First-principles data

BaMgGe in P4/nmm, No. 129 / r2SCAN / mean linear thermal expansivity at 100 K 12.5 10⁻⁶/K / mean linear thermal expansivity at 200 K 15.6 10⁻⁶/K / mean linear thermal expansivity at 300 K 16.4 10⁻⁶/K / mean linear thermal expansivity at 400 K 16.6 10⁻⁶/K / mean linear thermal expansivity at 500 K 16.8 10⁻⁶/K / mean linear thermal expansivity at 700 K 16.9 10⁻⁶/K
Ba2CaTaO6 in C2/m, No. 12 / MS2 / density of states within about 0.2 eV of the Fermi energy 0.915 states/eV per atom
Y2AuGe in Amm2, No. 38 / r2SCAN / ħω_p (intraband, unscreened) 2.81 eV / lowest principal unscreened plasma frequency 1.93 eV / lowest-energy plasmon 13.64 eV / fraction of incident sunlight absorbed by an opaque specimen 50 % / daylight transmittance of a 10 nm film 28 % / width of the hyperbolic region 0.09 eV
SrNiSi in P4/nmm, No. 129, +0.5% biaxial strain in the (001) plane / HSE06 / atomic volume 23.7 Å³ per atom